First-principles data

compound  symmetry  method  remark  result
(100)-oriented Rh8Ir surface  I4/mmm  r2SCAN meta-GGA  -  vacuum work function 4.47 eV
amorphous Ti82La18 oxide  -  r2SCAN+rVV10  a learned potential made the glass  ion-clamped dielectric constant 5.31; static dielectric constant 32.1